GFN1-xTB (tight binding) gives AlB₆N₄P₃ [R3m] ((0001) plane strained biaxially by -1.5%) an energy relative to the unstrained cell of 5.979 meV/atom and a mean in-plane stress, positive in tension of -7.028 GPa.